Simulation summary

| compound | symmetry | theory | result |
|---|---|---|---|
| Fe2 Mn1 O24 P6 Ti3 | P1 | r2SCAN+U | ratio of bulk to shear moduli (K/G) 2.73; longitudinal sound velocity v<sub>L</sub> 7.59 km s⁻¹; transverse elastic wave velocity v<sub>t</sub> 3.77 km s⁻¹; v<sub>m</sub> 4.23 km s⁻¹; θ<sub>Debye</sub> 545 K; minimum phonon thermal conductivity 1.6 W m⁻¹ K⁻¹ |
| In1 S2 Sc1 | R3m | HSE06 | theoretical minimum direct band gap 2.22 eV; theoretical E<sub>gap</sub> with SO coupling 0.88 eV |